{"compound": "Pd8InGa2", "space_group": "Immm", "system": "(001) surface, 12.1 Å film", "method": "PBEsol+DMFT", "electronic heat capacity coefficient γ [mJ/(mol K²)]": 4.86}
{"compound": "rutile VO2", "space_group": "P42/mnm", "system": "+2.4% shear strain between [110] and [001]", "method": "PBEsol+DMFT", "electronic heat capacity coefficient γ [mJ/(mol K²)]": 21.561}
{"compound": "CuNiSn", "space_group": "P-62m", "method": "PBEsol+DMFT", "electronic heat capacity coefficient γ [mJ/(mol K²)]": 4.299}
{"compound": "Pd₆BBi₂(111) surface", "space_group": "Fm3̄m, No. 225", "system": "slab thickness = 4.8 Å", "method": "PBEsol+DMFT", "electronic heat capacity coefficient γ [mJ/(mol K²)]": 17.010}
{"compound": "Ni₃IrCo₅", "space_group": "P31m, No. 157", "method": "PBEsol+DMFT", "electronic heat capacity coefficient γ [mJ/(mol K²)]": 120.24}
{"compound": "Nb₃Ta₄", "space_group": "P6/mmm, No. 191", "method": "PBEsol+DMFT", "electronic heat capacity coefficient γ [mJ/(mol K²)]": 18.172}
{"compound": "Ni₄LuYSb₂", "space_group": "P6̄m2, No. 187", "system": "(1,1) superlattice", "method": "PBEsol+DMFT", "electronic heat capacity coefficient γ [mJ/(mol K²)]": 24.176}
{"compound": "Ni₂W", "space_group": "Immm, No. 71", "method": "PBEsol+DMFT", "electronic heat capacity coefficient γ [mJ/(mol K²)]": 4.830}
{"compound": "MoV₃Si₂", "space_group": "Fmm2, No. 42", "method": "PBEsol+DMFT", "electronic heat capacity coefficient γ [mJ/(mol K²)]": 23.010}
{"compound": "TaTiPtAl3", "space_group": "P-6m2", "method": "PBEsol+DMFT", "electronic heat capacity coefficient γ [mJ/(mol K²)]": 12.018}
{"compound": "TiZr₂N", "space_group": "Immm, No. 71", "method": "PBEsol+DMFT", "electronic heat capacity coefficient γ [mJ/(mol K²)]": 8.008}
{"compound": "Ga₂Co₂Sr", "system": "slab model of the (100) surface, thickness of about 10 Å, with substitution of the outermost Ga by Al", "method": "PBEsol+DMFT", "electronic heat capacity coefficient γ [mJ/(mol K²)]": 23.440}
{"compound": "Ag₃Ni₄", "space_group": "I4/mmm, No. 139", "method": "PBEsol+DMFT", "electronic heat capacity coefficient γ [mJ/(mol K²)]": 81.69}
{"compound": "CoSnGe", "space_group": "F4̄3m, No. 216", "method": "PBEsol+DMFT", "electronic heat capacity coefficient γ [mJ/(mol K²)]": 4.200}
{"compound": "NiIr₂", "space_group": "I4/mmm, No. 139", "method": "PBEsol+DMFT", "electronic heat capacity coefficient γ [mJ/(mol K²)]": 8.877}
{"compound": "ScCo2C", "space_group": "P6222", "method": "PBEsol+DMFT", "electronic heat capacity coefficient γ [mJ/(mol K²)]": 9.624}